PBEsol+DMFT at 600 K with a fixed double counting predicts that VHf2 (P-3m1, no. 164) has a magnetic ions' share of the states at the poorer edge of the gap by DMFT, taken as 0 if there is no gap or a wide band sets it of 0.00 %.
PBEsol+DMFT at 600 K with a fixed double counting gives CrN (P-6m2, no. 187) (double counting: fixed, bands: pbesol, kelvin: 600) a magnetic ions' share of the states at the poorer edge of the gap by DMFT, taken as 0 if there is no gap or a wide band sets it of 0.00 %.